r2SCAN meta-GGA gives Nb₃Rh₄Cu in Pmma a volume per atom of 14.9 Å^3/atom.

r2SCAN meta-GGA predicts that CsYIn2Cl6 in R3 has a volume per atom of 35.7 Å^3/atom.

r2SCAN meta-GGA gives Cs₇(CN)I₆ in R3 a volumetric mass density of 4.27 g/cm^3, a signed distance to the hull of all other phases (positive above) of 28 meV per atom and an atomization energy per atom of 3.14 eV/atom.

HSE06 with spin–orbit coupling gives holes in Rb2LiVO4 in Cmc21 (remark: The holes are so heavy that they may hop rather than move in bands, which the calculation assumes) a S (900 K, doping 1e+18 cm⁻³) of 834 μV/K, a S (900 K, doping 1e+19 cm⁻³) of 635 μV/K, a S (900 K, doping 1e+20 cm⁻³) of 437 μV/K and a S (900 K, doping 1e+21 cm⁻³) of 238 μV/K.

r2SCAN+U predicts that NiCoP₂O₇ in C2 has an average self-force constant of Ni of 171 N/m, an average self-force constant of Co of 145 N/m, an average self-force constant of P of 1003 N/m and an average self-force constant of O of 369 N/m.

HSE06 hybrid DFT predicts that ordered Cd₀.₆Hg₀.₄Se in R3m has a calculated smallest direct gap of 0.674 eV.

r2SCAN meta-GGA gives HgGa₄P₄Se in R3m (at a temperature of 300 K) a median group velocity vg of the heat carriers in the direction of maximum thermal conductivity of 1.8 km/s and a median relaxation time τ of the heat carriers in the direction of maximum thermal conductivity of 11 ps.

r2SCAN meta-GGA predicts that B on Mg's site next to Ga on Mg's site in MgO in Fm-3m has a (2+/0) defect level above the top of the valence band of 4.25 eV.

r2SCAN meta-GGA gives Ra₂ScO₃F in I4mm a formation energy per atom of -3.43 eV/atom.

r2SCAN meta-GGA predicts that a (0001) slab of Nb₃VSn₂C₂ in P3m1 (terminated by V over C and, on the other side, terminated by Sn over Nb, C, Nb, Sn and Nb) has a mean E_surf of 1.73 J m-2 and a mean surface stress (fxx + fyy)/2 (tension positive) of 2.5 N/m.

r2SCAN+U gives Sr₃LaNi₂O₈ in Amm2 a calculated band gap of 0.00 eV.

HSE06 hybrid DFT gives BaAg₄Te₃ in Cmcm a calculated minimum direct band gap of 0.86 eV.

r2SCAN with HSE06 band edges predicts that Li on Be's site in chalcopyrite BeSiN2 in I-42d (remark: further charges may be stable) has a (0/1−) defect level above the top of the valence band of 1.35 eV and a (0/1−) defect level below the bottom of the conduction band of 3.52 eV.

HSE06+D3 predicts that Ga2TeS in P-3m1 (P-3m1 order with 0% unlike pairs) has an a-axis lattice constant of 3.840 Å, a c of 16.44 Å, a volumetric mass density of 4.732 g/cm^3 and an avg. NN distance rNN of 2.467 Å.

r2SCAN+rVV10 with HSE06 band edges gives Fddd SrN6(011) on F-43m InP(110) a hole barrier from SrN₆ into InP of -2.10 eV and an electron barrier from InP into SrN₆ of 1.43 eV.

r2SCAN+rVV10 with HSE06 band edges gives interstitial O in o'-P2O5 in Pnma (in the growth that favours it most) an energy of formation for net charge +1 with the electron chemical potential at the VBM of 1.85 eV, an energy of formation for net charge 0 with the electron chemical potential at the VBM of 3.35 eV, an energy of formation for net charge -1 with the electron chemical potential at the VBM of 6.50 eV and an energy of formation for net charge -2 with the electron chemical potential at the VBM of 9.93 eV.